| formula | space group | system | method | E_f [eV atom⁻¹] |
|---|---|---|---|---|
| SrYb4Si5O17 | P2_1/m, #11 | - | r2SCAN meta-GGA | -3.29 |
| MoAu5P4 | P-1, #2 | ISPIN = 1 | r²SCAN+rVV10 | -0.05 |